Computed values

crystal & symmetry & theory & result \\
\hline
YCaAsS & R3m, No. 160 & RPA@r²SCAN & ΔEf -2.03 eV/atom \\
Sn₃TeS₃Se₂ & P3m1, No. 156 & r²SCAN+D3(BJ) & minimum optical phonon frequency ω_min at the Γ point (imaginary modes negative) 17.85 cm-1 \\
ordered Na₀.₅Li₀.₅LuF₄ & Cmcm, No. 63 & DFT-r2SCAN & energy above the hull (EAH) 9 meV atom⁻¹; energy of cohesion 5.50 eV/atom; density 6.08 g/cm³ \\
ordered Mg₀.₇₅Hg₀.₂₅Te₀.₂₅Se₀.₇₅ & Imm2, No. 44 & DFT-PBEsol & ΔEf -0.86 eV/atom \\